Computed values

Calculations on FeB-type BHf with r²SCAN yield a cell volume V (8 atoms) of 103.4 Å³ and a volume per atom of 12.92 Å³.
Calculations on AlFe2LiO8Rh2 (space group P43212, #96) with r2SCAN+U yield a cell volume V (Z = 4) of 572.3 Å³.
Calculations on FeGe9Mn10N20 (space group I-4, #82) with r²SCAN yield a cell volume V of 933.6 Å³ and a number of formula units Z of 2.
With GGA-PBEsol, we obtain for Ta2TiSiC4 (space group P3m1) a cell volume V of 102.0 Å³, a number of atoms in the cell of 8 and a volume per atom of 12.75 Å³.